Calculated properties

barium hexafluorostannate (BaSnF₆) (space group R3̄)
functional: GW (G₀W₀@r2SCAN)
computed least direct gap: 10.07 eV
quasiparticle weight at valence top: 0.80
quasiparticle weight at conduction bottom: 0.87
computed band gap with spin-orbit coupling: 10.06 eV
computed least direct gap with spin-orbit coupling: 10.07 eV

MgNbGa₂ (space group P4/mmm)
functional: PBEsol
lowest optical phonon at the zone centre (negative if imaginary): 139.1 cm⁻¹
resistivity from phonons at 300 K (in the basal plane): 26.56 μΩ cm
resistivity from phonons at 300 K (along c): 19.16 μΩ cm
electron-phonon coupling constant λ: 0.682
electrons' mean free path at 300 K: 5.238 nm

fcc Pd(110) on top of tetragonal SnO₂(110)
functional: r2SCAN+rVV10 with HSE06 band edges
remark: this method failed a lab check: a barrier's change between two metals on one substrate
electron barrier: 0.0236 eV
hole barrier: 2.83 eV

Ce4O3Cl4 (space group Pmm2)
functional: r2SCAN+U
mean Bader charge (Ce): 1.85 e
mean Bader charge (O): -1.34 e
mean Bader charge (Cl): -0.80 e

Sc₂Mg₂Cu₂AuZn (space group P4̄m2)
functional: r²SCAN
nearest neighbours (Mg–Cu): 2.80 Å
nearest neighbours (Mg–Zn): 2.80 Å
nearest neighbours (Sc–Cu): 2.80 Å
nearest neighbours (Sc–Au): 2.81 Å

Ag₂InGaF₆ (space group C2/m), fixed Ag₂AuGaF₆ cell
functional: PET-MAD-S 1.6 (machine-learned potential)
remark: without LO-TO splitting
highest zone-center phonon: 543 cm-1

LaRuSi3 (space group I4mm)
functional: r²SCAN
interband ε2 (0.5 eV): 13
interband ε2 (0.75 eV): 24
interband ε2 (1 eV): 38
interband ε2 (1.25 eV): 27
interband ε2 (1.5 eV): 35
interband ε2 (2 eV): 23

C₁₀H₈CdN₆S₂ (space group Cmce), hydrogen monovacancy, 16g, (x, y, z) = (0.11, 0.2, 0.06), μ_i fixed by the compound's decomposition phases
functional: r2SCAN+rVV10 with HSE06 band edges
formation energy with Fermi level at valence band top (charge +1): 0.20 eV
formation energy with Fermi level at valence band top (charge 0): 2.34 eV
formation energy with Fermi level at valence band top (charge -1): 3.49 eV